Simulation summary

Task: estimate the optB86b-vdW result for CrB-type YGe [Cmcm].
Answer: unit cell volume 179.4 Å³, number of atoms in the cell 8 and volume per atom 22.42 Å³

Task: estimate the LDA result for gamma-CuBr.
Answer: unit cell volume 166.4 Å³ and number of formula units Z 4